First-principles data

At the r2SCAN+rVV10 level, Fr2KScCl6 (Fm-3m) shows a volume of the unit cell (40 atoms) of 1279 Å³.

At the PBEsol level, Mo4Au intermetallic (Fmmm, No. 69) shows a volume of the unit cell (20 atoms) of 313.0 Å³ and a volume per atom of 15.65 Å³.

At the PBEsol level, ZnAl7 intermetallic (Fm-3m, No. 225) shows a unit cell volume (Z = 4) of 510.1 Å³.

According to PBE+U, the bismuth manganese tin oxide BiMnSnO5 (C2/m, No. 12) has a cell volume V (Z = 4) of 490.6 Å³ and a volume per atom of 15.33 Å³.

According to r2SCAN, Ag3Cl2At (Imm2, No. 44) has a cell volume of 358.2 Å³ and a number of atoms in the cell of 12.

At the PBEsol level, Ta3Zn intermetallic (Pm-3n, No. 223) shows a unit cell volume (Z = 2) of 133.8 Å³.

According to r2SCAN+U, LiFeSiO4 (Pc, No. 7) has a unit cell volume of 169.3 Å³, a number of atoms in the cell of 14 and a volume per atom of 12.09 Å³.

At the rVV10 level, PtTeSe4 (P-1, No. 2) shows a cell volume V (Z = 1) of 153.9 Å³ and a volume per atom of 25.65 Å³.

At the PBEsol level, the platinum nickel germanide PtNi3Ge4 (Pm, No. 6) shows a unit cell volume (8 atoms) of 111.5 Å³.

At the PBEsol level, WCo intermetallic (R-3m, No. 166) shows a volume of the conventional unit cell (hexagonal axes) of 78.84 Å³ and a number of atoms in the cell of 6.

At the PBEsol level, Ti4CuC2Sb (P-6m2, No. 187) shows a volume of the conventional unit cell of 108.4 Å³, a number of atoms in the cell of 8 and a volume per atom of 13.55 Å³.

According to PBEsol, TiGe2 (I4/mmm) has a unit-cell volume (Z = 2) of 94.40 Å³ and a volume per atom of 15.73 Å³.

At the PET-OMAD-S (machine-learned potential) level, Ta2NbIr (Fm-3m) shows a volume of the conventional unit cell of 263.3 Å³ and a number of atoms in the cell of 16.

According to r2SCAN, CoGaAl2 intermetallic (Cmcm, No. 63) has a unit cell volume of 221.6 Å³ and a number of atoms in the cell of 16.

According to HSE06, Pt2Al3 (P-3m1) has a cell volume V (Z = 1) of 79.49 Å³.

At the PET-OMAD-S (machine-learned potential) level, Ge3Si6C (R3m) shows a unit cell volume (hexagonal axes, Z = 3) of 559.4 Å³ and a volume per atom of 18.64 Å³.

According to r2SCAN+SOC, NbMoSi2C4 (P3m1, No. 156) has a volume of the unit cell of 95.84 Å³, a number of formula units Z of 1 and a volume per atom of 11.98 Å³.

At the r2SCAN level, AgSbS (Pnma, No. 62) shows a cell volume V of 326.0 Å³ and a number of formula units Z of 4.

At the rev-vdW-DF2 level, InGaAlBN4 (I-4, No. 82) shows a volume of the conventional unit cell of 170.8 Å³ and a number of formula units Z of 2.

According to LDA, the platinum nickel silicide PtNiSi (F-43m, No. 216) has a unit cell volume of 166.9 Å³ and a number of atoms in the cell of 12.

According to PBE, B2 HfRu (Pm-3m) has a unit cell volume (2 atoms) of 34.17 Å³.

According to PET-OMat-S+D3(BJ) (machine-learned potential), the neodymium oxide Nd2O3 (C2/m, No. 12) has a conventional cell volume (Z = 2) of 153.4 Å³ and a volume per atom of 15.34 Å³.

According to HSE06, Li3F2Cl (P-3m1, No. 164) has a unit cell volume of 65.31 Å³, a number of atoms in the cell of 6 and a volume per atom of 10.88 Å³.

At the PBE level, Y2TaPO8 (Cm) shows a unit cell volume of 284.2 Å³, a number of atoms in the cell of 24 and a volume per atom of 11.84 Å³.

At the SevenNet-0 (machine-learned potential) level, the indium gallium aluminum antimonide InGa2AlSb4 (Cm, No. 8) shows a unit cell volume of 507.4 Å³ and a number of formula units Z of 2.

At the HISS+SOC level, AuCd5 intermetallic (P-62m, No. 189) shows a unit cell volume of 120.8 Å³, a number of formula units Z of 1 and a volume per atom of 20.14 Å³.

According to HSE06, ScTaN2O (Fmm2, No. 42) has a volume of the unit cell of 507.4 Å³ and a number of atoms in the cell of 40.

According to PBEsol, Li5Y3 intermetallic (Amm2, No. 38) has a unit cell volume (Z = 2) of 387.7 Å³.

At the r2SCAN level, BaPd(BO3)2 (R-3, No. 148) shows a unit cell volume (hexagonal axes) of 372.6 Å³, a number of formula units Z of 3 and a volume per atom of 12.42 Å³.

At the HSE06 level, Ag2InAuSn2 intermetallic (P-4m2, No. 115) shows a unit cell volume (Z = 1) of 141.9 Å³.

According to r2SCAN, the copper mercury aluminum telluride CuHg2AlTe4 (I-4, No. 82) has a unit-cell volume of 497.9 Å³ and a number of atoms in the cell of 16.

According to PBEsol, the mercury magnesium sulfide HgMg4S5 (R3m, No. 160) has a unit cell volume (hexagonal axes, 30 atoms) of 693.3 Å³ and a volume per atom of 23.11 Å³.